Simulation summary

We ran DFT (LDA) on In$_3$Ga$_2$P$_3$As$_2$ in No. 44 and found that its unit-cell volume is 479.9 Å³ and its number of formula units Z is 2.